At the DFT-r2SCAN level, Ag8SF6 (R-3) shows a stiffness coefficient c15 of -3.3 GPa.

According to r2SCAN+rVV10 and r2SCAN, BaI2 (No. 189) has a stiffness coefficient c11 of 41.6 GPa, a stiffness coefficient c12 of 22.1 GPa, a stiffness coefficient c13 of 19.5 GPa, a stiffness coefficient c33 of 33.8 GPa and a stiffness coefficient c44 of 15.3 GPa.

According to DFT-r2SCAN, TaW7 (No. 229) has a stiffness coefficient c11 of 528 GPa, a stiffness coefficient c12 of 200 GPa and a stiffness coefficient c44 of 133 GPa.

According to DFT-r2SCAN, Ca3Al2As4 (No. 15) has a stiffness coefficient c11 of 106 GPa, a stiffness coefficient c12 of 27.9 GPa, a stiffness coefficient c13 of 33.6 GPa, a stiffness coefficient c22 of 129 GPa, a stiffness coefficient c23 of 30.4 GPa and a stiffness coefficient c33 of 82.5 GPa.

According to DFT-r2SCAN, Ba2Zn3Al5 (Ibam) has a stiffness coefficient c44 of 46.8 GPa, a stiffness coefficient c55 of 50.0 GPa and a stiffness coefficient c66 of 48.7 GPa.

According to r2SCAN+rVV10, C28H32Br2CuN8O2 (No. 2) has a stiffness coefficient c11 of 15.5 GPa, a stiffness coefficient c12 of 11.4 GPa, a stiffness coefficient c13 of 13.1 GPa, a stiffness coefficient c22 of 24.0 GPa, a stiffness coefficient c23 of 13.7 GPa and a stiffness coefficient c33 of 33.0 GPa.

According to DFT-r2SCAN, Ag2HgGeS4 (No. 7) has a stiffness coefficient c46 of -0.4 GPa.

According to DFT-r2SCAN, HfV3B4 (No. 25) has a stiffness coefficient c11 of 583 GPa, a stiffness coefficient c12 of 113 GPa, a stiffness coefficient c13 of 107 GPa, a stiffness coefficient c22 of 470 GPa, a stiffness coefficient c23 of 147 GPa and a stiffness coefficient c33 of 479 GPa.

At the DFT-r2SCAN level, Ca3Ni3Si2 (No. 62) shows a stiffness coefficient c44 of 25.6 GPa, a stiffness coefficient c55 of 48.0 GPa and a stiffness coefficient c66 of 44.2 GPa.

At the DFT-r2SCAN level, Hf3Ti4Sn2 (C2/m) shows a stiffness coefficient c46 of 11.3 GPa.

According to r2SCAN+U, BaMn2Fe4O11 (No. 9) has a stiffness coefficient c11 of 339 GPa, a stiffness coefficient c12 of 134 GPa, a stiffness coefficient c13 of 113 GPa, a stiffness coefficient c22 of 344 GPa, a stiffness coefficient c23 of 106 GPa and a stiffness coefficient c33 of 193 GPa.

At the DFT-r2SCAN level, Ba3Ag4Au2 (C2/m) shows a stiffness coefficient c46 of 1.9 GPa.

At the DFT-r2SCAN level, Ti4CuGa5 (No. 83) shows a stiffness coefficient c16 of -1.8 GPa.

At the DFT-r2SCAN level, Ru7IrO16 (No. 71) shows a stiffness coefficient c44 of 125 GPa, a stiffness coefficient c55 of 122 GPa and a stiffness coefficient c66 of 30.7 GPa.

According to r2SCAN+U, FeOF (No. 31) has a stiffness coefficient c44 of 107 GPa, a stiffness coefficient c55 of 69.8 GPa and a stiffness coefficient c66 of 60.2 GPa.

According to DFT-r2SCAN, Mg2CdO3 (No. 9) has a stiffness coefficient c46 of -21.3 GPa.